First-principles data

* C2H10Cl4CuN2 in P21/c: r²SCAN+rVV10 conduction-band effective mass 3.00 m_0
* CsCl-type SrS, pressurized to 3 GPa: rSCAN conduction-band effective mass 0.35 m_0
* monoclinic I2Br in C2, No. 5: PBEsol+D3(BJ) conduction-band effective mass 0.72 m_0
* monoclinic Tl5At2F3 in C2/m, No. 12: r²SCAN+rVV10 conduction-band effective mass 0.64 m_0
* AcCO in C2/m: DFT (r2SCAN) conduction-band effective mass 1.90 m_0
* K4Cu2AsSb in Amm2, -1% uniaxial strain along [100]: hybrid DFT (HSE06) conduction-band effective mass 0.29 m_0
* cubic Ga4ZnMnO8 in F-43m, No. 216, -1% (111) biaxial strain: DFT (r2SCAN) conduction-band effective mass 0.26 m_0
* tetragonal ordered AlAs0.2Sb0.8 in I-4m2, No. 119: DFT (r2SCAN) conduction-band effective mass 0.22 m_0